Within PBEsol on HSE06 bands, conduction-band electrons in tetragonal zirconia is found to have a drift mobility μ$_d$ at T = 300 K of 34 cm² V⁻¹ s⁻¹, a weighted carrier mobility at 300 K of 31 cm² V⁻¹ s⁻¹, a diffusivity at 300 K of 0.88 cm²/s, a transport relaxation time τ at 300 K of 16 fs, an acoustic-mode share of the electrical resistance to the nearest 5 per cent of 5 and a conductivity mass (300 K) of 0.86 m0. Conduction-band electrons in lithium niobite (P6$_3$/mmc) was studied in PBEsol on HSE06 bands with spin–orbit coupling, where its drift mobility μ$_d$ at T = 300 K equals 9.2 cm² V⁻¹ s⁻¹, its weighted carrier mobility at 300 K equals 41 cm² V⁻¹ s⁻¹, its diffusivity at 300 K equals 0.24 cm²/s, its transport relaxation time τ at 300 K equals 13 fs, its acoustic-mode share of the electrical resistance to the nearest 5 per cent equals 0.00 and its conductivity mass (300 K) equals 2.6 m0. Within PBEsol on HSE06 bands with spin–orbit coupling, conduction-band electrons in cristobalite-like germanium diselenide (I$\bar{4}$2d) is found to have a drift mobility μ$_d$ at T = 300 K of 34 cm² V⁻¹ s⁻¹, a weighted carrier mobility at 300 K of 37 cm² V⁻¹ s⁻¹, a diffusivity at 300 K of 0.88 cm²/s, a transport relaxation time τ at 300 K of 13 fs, an acoustic-mode share of the electrical resistance to the nearest 5 per cent of 5 and a conductivity mass (300 K) of 0.69 m0. P-type transport in 2H-molybdenum disulfide (P6$_3$/mmc) was studied in PBEsol on HSE06 bands, where its a-axis drift mobility (300 K) equals 500 cm² V⁻¹ s⁻¹ and its 300 K charge-carrier drift mobility parallel to the c-axis equals 240 cm² V⁻¹ s⁻¹.